Simulation summary

Crystal  Space group  System  Theory  Result
ZnMoO4  P-1, #2  Li at an interstitial site (Li_i)  r2SCAN, against HSE06's band edges  defect's donor level, below the conduction-band bottom 1.26 eV; defect's deepest level, from the nearer band edge 1.26 eV
HgZnSi2As4  I-4, #82  H at an interstitial site (H_i)  r2SCAN+rVV10, against HSE06's band edges  defect's donor level, below the conduction-band bottom 0.66 eV; defect's acceptor level, above the valence-band top 0.85 eV; defect's deepest level, from the nearer band edge 0.66 eV; formation energy of interstitial H⁺ at the valence-band top 0.96 eV
Ag2CuPTe4  I-4, #82  Cu self-interstitial (Cu_i)  r2SCAN+rVV10, against HSE06's band edges  defect's donor level, below the conduction-band bottom 0.12 eV; defect's deepest level, from the nearer band edge 0.12 eV
LiBC  P63/mmc  interstitial H  r2SCAN, against HSE06's band edges  defect's donor level, below the conduction-band bottom 0.32 eV; defect's acceptor level, above the valence-band top 1.30 eV; defect's deepest level, from the nearer band edge 0.32 eV; formation energy of interstitial H⁺ at the valence-band top 1.09 eV